Simulation summary

Formula & Space group & Method & Result \\
\hline
TlIrO3 & R-3 & vdW-DF3-opt2 & unit cell volume (hexagonal axes, 30 atoms) 477.0 Å³ \\
GeBi$_2$Te$_4$ & R3m & rVV10 & unit cell volume (hexagonal axes) 720.4 Å³; number of formula units Z 3 \\
CoIr$_2$Ni$_3$Si$_6$ & P4mm & r2SCAN & volume of the conventional unit cell 146.5 Å³; number of atoms in the cell 12 \\
ScRhTe & F-43m & r²SCAN+rVV10 & unit cell volume 245.0 Å³; number of formula units Z 4; volume per atom 20.42 Å³ \\
ordered Zn$_{0.5}$Hg$_{0.5}$S & Cm & r2SCAN & volume of the conventional unit cell (24 atoms) 541.7 Å³; volume per atom 22.57 Å³ \\
ZrScFe$_7$ & Cm & r2SCAN & cell volume 250.3 Å³; number of formula units Z 2 \\
SrHf$_2$O$_5$ & P2$_1$ & r2SCAN & unit-cell volume (Z = 8) 880.6 Å³; volume per atom 13.76 Å³ \\
Li$_2$Sn$_5$ & P4/mbm & r2SCAN & unit cell volume (14 atoms) 329.1 Å³ \\
B2 AlRu & Pm-3m & PBEsol & conventional cell volume 26.35 Å³; number of formula units Z 1 \\
rubidium-intercalated graphite (RbC$_8$) & - & HSEsol & volume of the unit cell 931.7 Å³; number of atoms in the cell 72 \\
312 MAX phase Ti$_3$C$_2$Sn & - & PET-OMat-S (machine-learned potential) & unit-cell volume (12 atoms) 160.7 Å³; volume per atom 13.39 Å³ \\
YMgScO$_4$ & Cmc2$_1$ & PBE & volume of the conventional unit cell (Z = 4) 324.8 Å³; volume per atom 11.60 Å³ \\